crystal, symmetry, method, cell volume [Å³], number of formula units Z, volume per atom [Å³]
Si2GeO6, C2, GGA-PBEsol, 235.5, 2, 13.08